formula; theory; remark; electron barrier [eV]; hole barrier [eV]
ruthenium/α-Ga2O3 (11-20) contact; r2SCAN with HSE06 band edges; this method failed its lab check; 1.00; 3.63